Ti5Se4 (space group I4/m), Gd-on-Ti substitution (Gd_Ti) (12-fold site), substituted fraction x = 1/15 by SevenNet-l3i5 (machine-learned potential) => substitution energy E_sub 1.1 eV
Ba2VN3 (space group Cmcm) by r²SCAN => E_form -1.2 eV/atom
CoPO4 (space group P2_1) by r²SCAN+U shifted to the HSE06 gap => n(589 nm) at 59° from c 1.82, refractive index at 589 nm for light polarized along b 1.87, 589 nm refractive index along an indicatrix axis inclined at 30° to a 1.91
MgGa2GeN4 (space group I-42m), interstitial H, in the growth that favours it most by r²SCAN with HSE06 band edges => formation energy with the Fermi level at midgap 1.31 eV
ordered Ga0.2Al0.8 (space group R-3m) by r²SCAN => free-carrier plasma energy without interband screening 11.54 eV, minimum Drude plasma frequency over polarization directions 11.42 eV, position of the lowest plasmon resonance 15.31 eV, −ε′/ε″ (633 nm) 2.0, opaque-surface solar absorptance α_sol 9 %, light transmittance τ_v of a 10 nm layer 7 %
SiO2 (space group C2/m) by PBEsol+D3(BJ) => orientationally averaged effective hole mass (harmonic average) 1.793 mₑ
Zr8Ga4CN3 (space group P-3m1) by r²SCAN => average Bader charge of Zr 1.58 e, average Bader charge of Ga -1.13 e, average Bader charge of C -2.18 e, average Bader charge of N -1.97 e
amorphous Al19.6Mg10.5Si8.2B7.3O28.8N25.6 by r²SCAN+rVV10 (remark: a learned potential made the glass) => average Al Born effective charge Z* 2.64 e, average B Born effective charge Z* 1.84 e, average Mg Born effective charge Z* 2.05 e, average N Born effective charge Z* -2.19 e, average O Born effective charge Z* -1.92 e, average Si Born effective charge Z* 3.05 e
Zr2CuAl2 (space group P4/mbm) by PET-OMat-S (machine-learned potential) => frequency of the lowest Γ-point optical mode (negative values denote imaginary frequencies) 75.67 cm-1
Y3Si5ON9 (space group Pbcm) by r²SCAN => conduction-band Fröhlich electron–phonon coupling constant 2.18, stabilisation energy of the electron polaron 155 meV, polaron-renormalized electron effective mass 1.6 mₑ, hole polaron coupling constant (Froehlich alpha) 2.14, hole-polaron binding energy E_b 151 meV, effective mass of the hole polaron 1.5 mₑ
C12H13NO3S (space group P2_1) by r²SCAN+rVV10 => minimum hydrogen–nitrogen bond distance d_min 1.02 Å, minimum carbon–hydrogen bond distance d_min 1.08 Å, minimum carbon–oxygen bond distance d_min 1.21 Å, NN C–C separation 1.39 Å, minimum carbon–sulfur bond distance d_min 1.77 Å
monoclinic ZrO2, Y–vacancy pair moving on the Zr sublattice, charge state -5 by HSE (remark: The guest and the vacancy have formal charges of one sign, so they may repel, and be kept together only by the definition; this method missed its lab check) => E_mig for diffusion along [0 0 1] 2.49 eV
YAlO3 (space group Imma) by r²SCAN => electron effective mass 0.80 mₑ
Ca4SbPO (space group I4mm) by r²SCAN (remark: signs depend on the cell's orientation) => d33 coefficient for second-harmonic generation 4.74 pm/V, d31 coefficient for second-harmonic generation -1.76 pm/V
Co3CrO8 (space group Cc) by HSE => magnitude of the largest Cr magnetic moment within atomic spheres 1.71 μ_B, magnitude of the largest Co magnetic moment within atomic spheres 1.04 μ_B, magnitude of the largest O magnetic moment within atomic spheres 0.11 μ_B
Sr2Mg2P3 (space group C2/m) by r²SCAN + spin-orbit coupling (remark: The undoped crystal's own electrons and holes change the coefficient by 10 μV/K or more up to 10¹⁹ per cm³ at 900 K, and the second set's often at heavier doping and lower temperature too. Those values hang on the gap, and on giving electrons and holes the same relaxation time. r2SCAN usually makes a gap too narrow. HSE06 gives these bands a gap of 1.10 eV) => undoped Seebeck coefficient at 600 K in the density-of-states scattering model -123 μV/K, undoped Seebeck coefficient at 900 K in the density-of-states scattering model -54 μV/K
ordered In0.125Ga0.875Sb (space group F-43m) by r²SCAN => bulk modulus B_0 52 GPa
SrRh3Si2 (space group P6/mmm) by r²SCAN => volume 17 Å3/atom
I4/mmm CaO2(001)/P4/nmm WO3(001) interface by r²SCAN+rVV10 with HSE06 band edges => E_v(CaO2) - E_v(WO3) 0.86 eV, E_c(CaO2) - E_c(WO3) 4.30 eV
NiTi6N7 (space group R-3) by r²SCAN => largest atom-resolved magnetic moment 1.45 μ_B, saturation magnetization 0.00 T, magnitude of the spin polarisation P at the Fermi energy 0.00 %
Ni3CuO (space group Pm-3m) by r²SCAN => modulus of elasticity in shear 61.2 GPa, Young's modulus E 165 GPa, Poisson coefficient 0.34, mass density 8.09 g cm⁻³, modulus of hydrostatic compression 176 GPa, universal anisotropy factor A_U 0.73
LiAlSiGeO6 (space group P2) by TASK => electron effective mass 0.61 mₑ
ScAl2Si (space group I4/mmm) by r²SCAN => E_form -0.4 eV/atom
CaSb2F12 (space group P-1) by r²SCAN+rVV10 and r²SCAN => band center of the strongest IR absorption 596 cm-1, absolute infrared intensity of the most intense band 450 km/mol, total infrared intensity 2973 km/mol, wavenumber of the highest-lying longitudinal polar phonon 721 cm-1
Pt2CoNiGe2 (space group P-4m2) by r²SCAN => E_form -0.3 eV/atom
Pa-3 MgTe2(100)/Pnna GeAsSe(001) interface by r²SCAN+rVV10 with HSE06 band edges => E_v(MgTe2) - E_v(GeAsSe) 0.570 eV, E_c(MgTe2) - E_c(GeAsSe) 0.0355 eV
Pb4Sn2Ta2O13 (space group C2221) by r²SCAN => modulus of elasticity in shear 75 GPa, Young's modulus E 187 GPa
CuMnVS4 (space group Imma), at a temperature of 600 K by r²SCAN => cutoff frequency for 50% of the phonon heat transport in 100 nm grains 60 cm-1, cutoff frequency for 90% of the phonon heat transport in 100 nm grains 151 cm-1
Rb3NaPbO4 (space group P2_1/c) by r²SCAN => B/G 2.12, longitudinal sound velocity v_L 3.38 km/s, v_t 1.82 km/s, Debye sound velocity v_D 2.03 km/s, Debye temperature (Θ_D) 219 K, lower limit of lattice thermal conductivity 0.51 W m-1 K-1
amorphous antimony-sulfur (24 at.% Sb and 76 at.% S) by r²SCAN+rVV10 (remark: a learned potential made the glass) => isochoric specific heat capacity from harmonic phonons at 100 K 0.270 J/(g K), isochoric specific heat capacity from harmonic phonons at 150 K 0.339 J/(g K), isochoric specific heat capacity from harmonic phonons at 200 K 0.381 J/(g K), isochoric specific heat capacity from harmonic phonons at 250 K 0.406 J/(g K), isochoric specific heat capacity from harmonic phonons at 300 K 0.421 J/(g K), isochoric specific heat capacity from harmonic phonons at 400 K 0.439 J/(g K)
ordered Bi2Se1.5S1.5 (space group Pmc2_1), interstitial S (S_i) by HSE (remark: further charges may be stable) => trap level E_t − E_v (4+/2+) 0.40 eV, trap depth E_c − E_t (4+/2+) 1.28 eV, trap level E_t − E_v (2+/0) 0.65 eV, trap depth E_c − E_t (2+/0) 1.03 eV, trap level E_t − E_v (0/2-) 1.47 eV, trap depth E_c − E_t (0/2-) 0.21 eV
CuAl2-type FeSn2, at a temperature of 600 K by r²SCAN (remark: metallic, and in good metals electrons carry most of the heat; by PBEsol, their part is 21 W/(m K) at 300 K; the lattice part leaves out scattering by electrons, so may be too high) => κ_lat 2.5 W m-1 K-1, phonon thermal conductivity of the isotopically pure crystal 2.5 W m-1 K-1, lattice thermal conductivity κ_L for 100 nm grains 1.9 W m-1 K-1, phonon thermal diffusivity 1.2 mm²/s, constant-volume heat capacity 2.14 MJ/(m³ K), heat-capacity-weighted phonon–phonon linewidth in per cent of frequency 3.3